We ran r²SCAN+rVV10 on KAgClF (space group P63mc) and found that its hole mass (in the ab plane) is 1.1 m_e and its hole mass (along c) is 31 m_e.
When hole carriers in TeSe2 (space group R-3m, rhombohedral) is calculated with HSE06 + SOC, the Seebeck coefficient at 600 K (doping 1e+18 per cm³) is -49 μV/K, the Seebeck coefficient at 600 K (doping 1e+19 per cm³) is 357 μV/K, the Seebeck coefficient at 600 K (doping 1e+20 per cm³) is 297 μV/K and the Seebeck coefficient at 600 K (doping 1e+21 per cm³) is 128 μV/K.
When CaZrSeO6 (space group P312) (+0.8% biaxial strain in the (11-20) plane) is calculated with PET-OMAD-S+D3(BJ) (machine-learned potential), the energy relative to the unstrained cell is 0.766 meV/atom and the mean in-plane stress, positive in tension is 1.201 GPa.
We ran DFT (r2SCAN) on AgCu7 (space group Fm-3m, cubic) and found that its volume is 12.2 Å³/atom.
When CsBiGeO4 (space group P21/m, monoclinic) is calculated with DFT (r2SCAN), the electrons per atom (filled shells, Ge 4s) is 0.6, the band centre from the valence band top (filled shells, Ge 4s) is -6.48 eV, the electrons per atom (filled shells, Ge 4p) is 1.0, the band centre from the valence band top (filled shells, Ge 4p) is -3.72 eV, the electrons per atom (filled shells, O 2p) is 5.0 and the band centre from the valence band top (filled shells, O 2p) is -2.10 eV.
When the (01-18) surface plane of ordered Ga0.5Al0.5Sb (space group R3m, rhombohedral) is calculated with r²SCAN+rVV10, the surface energy is 0.73 J/m2.
When Ca3Pd4P4 (space group Pmmm, orthorhombic) is calculated with DFT (r2SCAN), the states at the Fermi level per eV per atom of its element (Ca 3d) is 0.16, the states at the Fermi level per eV per atom of its element (Pd 4d) is 0.26 and the states at the Fermi level per eV per atom of its element (P 3p) is 0.32.
When TmMo2O7F (space group P2/c) is calculated with hybrid DFT (HSE06) (remark: 4f levels left out), the calculated band gap is 4.39 eV.
When C14H14N4O2 (space group P21/c, monoclinic) is calculated with r²SCAN+rVV10, the electrons per atom (filled shells, N 2p) is 3.7 and the band centre from the valence band top (filled shells, N 2p) is -4.31 eV.
When RhSeF (space group P3m1, trigonal) is calculated with r²SCAN + SOC (remark: The undoped crystal's own electrons and holes change the coefficient by 10 μV/K or more up to 10¹⁸ per cm³ at 900 K, and the second set's often at heavier doping and lower temperature too. Those values hang on the gap, and on giving electrons and holes the same relaxation time. r2SCAN usually makes a gap too narrow. HSE06 gives these bands a gap of 1.67 eV), the undoped Seebeck coefficient (600 K) is 30 μV/K and the undoped Seebeck coefficient (900 K) is -55 μV/K.
We ran r²SCAN+rVV10 on amorphous Hf0.85Y0.15O1.93 (remark: a learned potential made the glass) and found that its Cahill-Pohl minimum thermal conductivity at 300 K is 0.89 W/(m K), its Cahill-Pohl minimum thermal conductivity at high temperature is 0.98 W/(m K), its longitudinal speed of sound is 4.70 km/s and its transverse speed of sound is 2.42 km/s.
We ran DFT (r2SCAN) on Bi2MgPtO6 (space group P21/c, monoclinic) and found that its elastic constant (C44) is 75.6 GPa, its elastic constant (C55) is 67.0 GPa, its elastic constant (C66) is 60.8 GPa, its elastic constant (C15) is -11.7 GPa, its elastic constant (C25) is -4.1 GPa and its elastic constant (C35) is 3.6 GPa.
When CaRuGe3 (space group I4mm, tetragonal) is calculated with DFT (r2SCAN), the mean Bader basin volume (Ca) is 14.1 Å³, the mean Bader basin volume (Ru) is 21.7 Å³ and the mean Bader basin volume (Ge) is 20.5 Å³.
We ran r²SCAN and HSE06 on La3NiAlS7 (space group P63, hexagonal) and found that its largest shear thickness coupling k2 is 19.7 %, its largest clamped film e31f is 1.38 C/m² and its largest harvesting figure is 9.4 GPa.
We ran r²SCAN + SOC on TiNbFe2 (space group P4/mmm, tetragonal) and found that its orbital moments (spins along a, Nb) is -0.013 μB.
We ran r²SCAN + SOC on Li2PdO2 (space group Immm, orthorhombic) and found that its undoped Seebeck coefficient (a, 900 K) is -367 μV/K, its undoped Seebeck coefficient (b, 900 K) is 91 μV/K and its undoped Seebeck coefficient (c, 900 K) is -624 μV/K.